At the HSE06 level, MnSnSe4 (P2/m, No. 10) shows a calculated band gap of 0.00 eV.